compound & symmetry & system & functional & result & experimental value \\
\hline
Y$_2$Pd$_3$AuSi$_4$ & P$\bar{4}$m2 & - & r²SCAN & real dielectric function ε$_1$(633 nm) -0.86; imaginary part of the relative permittivity at 633 nm 13 & - \\
CaMgAsCl & R$\bar{3}$m & at a pressure of 1.5 GPa & DD-r2SCANH & calculated lowest direct bandgap 4.114 eV & - \\
carbon dioxide & P4$_2$/mnm & - & r2SCAN+rVV10 & formation energy relative to the convex hull 9 meV per atom; E$_{coh}$ 5.84 eV per atom; volumetric mass density 1.81 g/cm³ & CO2 (dry ice, Pa-3): density = 1.56 g/cm³ \\
TaMoC(100) surface & C2/m & - & r²SCAN & work function φ 4.68 eV & - \\
Heusler Cu$_2$MnIn & - & - & RPBE & net magnetization 0.96 μB per atom & saturation moment per atom = 1 μB \\
Fe3Co4Al & P4/mmm & - & r²SCAN & sum of the elastic compliance constants s$_{11}$ and s$_{12}$ at 0 K 3.09 1/TPa; compliance coefficient S13 (0 K) -1.44 1/TPa; compliance coefficient S33 (0 K) 4.62 1/TPa & - \\
tetragonal bismuthyl bromide & P4/nmm & at T = 300 K & r2SCAN+rVV10 & heat-carrier mean free path (median) 20 nm; κ-weighted median phonon speed 1.8 km s⁻¹; median lifetime of heat-carrying phonons 11 ps & - \\
RhSn$_2$ & Cmce & - & r²SCAN & DOS(E$_F$) (with SOC) 0.30 per eV per atom & - \\
ZrMoNiSi3 & Amm2 & constrained to the ZrHfNiSi3 lattice & HSE06 & lowest optical phonon frequency at Γ (imaginary shown as negative) 118.9 1/cm & - \\
Fm-3m RbI(100) on I4/mmm Ba4As2O(001) & - & - & r2SCAN+rVV10 & interface separation energy 0.474 J m⁻²; shortest distance across the interface 3.50 angstrom; interface dipole (ID) 0.365 eV & - \\
inverse spinel zinc orthostannate & Imma & N at the O position ($\mathrm{N_{O}}$), atomic position 8i: 0.23, 0.25, 0.0 & r2SCAN with HSE06 band edges & charge-state transition level (-/0) referenced to the VBM 1.55 eV; charge-state transition level (-/0) under the CBM 1.26 eV & - \\
Li$_4$Zr$_2$Se$_3$S$_3$ & Cm & - & PBEsol & volumetric mass density 3.660 g/cm³; mean nearest-neighbour (NN) spacing 2.442 angstrom; lattice parameter along the a axis 19.75 angstrom; unit cell dimension b 3.772 angstrom; lattice parameter c 6.651 angstrom; ⟨d$_{NN}$⟩ (Li site, 7-fold coordination) 2.867 angstrom & - \\